* Zr3HgAl (Cmmm): anisotropic Eliashberg theory in r2SCAN superconducting transition temperature from anisotropic Eliashberg theory with the r2SCAN functional 1.1 K
* AuCu3-type LuGa3: anisotropic Eliashberg theory in r2SCAN superconducting transition temperature from anisotropic Eliashberg theory with the r2SCAN functional 2.3 K; vs experimental value: superconducting temperature 2.3 K
* PdAg2 (I4/mmm): anisotropic Eliashberg theory in r2SCAN superconducting transition temperature from anisotropic Eliashberg theory with the r2SCAN functional 0.0 K
* padmaite (BiPdSe): anisotropic Eliashberg theory in r2SCAN superconducting transition temperature from anisotropic Eliashberg theory with the r2SCAN functional 0.2 K; vs experimental value: superconducting temperature 1 K
* BaHg (Pm-3m): anisotropic Eliashberg theory in r2SCAN superconducting transition temperature from anisotropic Eliashberg theory with the r2SCAN functional 0.4 K; vs experimental value: superconducting temperature 2.32 K (CsCl type)